First-principles data

crystal  space group  method  remark  result
CaPbSn2S4  P2/m  r2SCAN+rVV10  -  mean Bader basin volume (Ca) 13.7 Å³; mean Bader basin volume (Pb) 24.0 Å³; mean Bader basin volume (Sn) 22.2 Å³; mean Bader basin volume (S) 28.7 Å³
NaGdOSe  I-4m2  HSE06  -  theoretical band gap 2.6 eV
La3Ir  Pnma  r2SCAN  elastically unstable  elastic constant (C44) -3.0 GPa; elastic constant (C55) 18.9 GPa; elastic constant (C66) 18.1 GPa
Nd3TiSb5  P63/mcm  r2SCAN+rVV10  -  resistivity times mean free path along worst axis 52.5 ×10⁻¹⁶ Ω m²
TiO2-terminated BaTiO3(001) with a Zn(0001) overlayer  -  r2SCAN+rVV10 with HSE06 band edges  -  electron barrier 0.0215 eV
Fr6Po2O  P-3m1  r2SCAN+rVV10  -  nearest neighbours (Fr–O) 2.92 Å; nearest neighbours (Fr–Po) 4.01 Å
tetragonal MoO2(100)/cubic GeTe(111) junction  -  r2SCAN+rVV10  this method failed a lab check: work of separation  work of separation 0.483 J/m²
TaFeRh6  P4/mmm  r2SCAN  metallic, and in good metals electrons carry most of the heat  bulk over shear modulus 1.86; longitudinal sound speed 5.99 km/s; transverse sound speed 3.35 km/s; mean sound speed 3.73 km/s; Debye temperature 461 K; minimum lattice thermal conductivity 1.2 W/(m K)
ordered Ge0.5Sn0.5VC  P3m1  r2SCAN  -  lowest optical phonon at the zone centre (negative if imaginary) 25.62 cm⁻¹
In3Ga2Sn4  C2/c  r2SCAN  -  resistivity times mean free path along worst axis 30.0 ×10⁻¹⁶ Ω m²
ScNbS4  P2/c  optB88-vdW  -  volume 21 Å³/atom
Li6ZnO4  P42/nmc  r2SCAN  -  elastic constant (C11) 184 GPa; elastic constant (C12) 57.2 GPa; elastic constant (C13) 47.1 GPa; elastic constant (C33) 183 GPa; elastic constant (C44) 65.4 GPa; elastic constant (C66) 65.1 GPa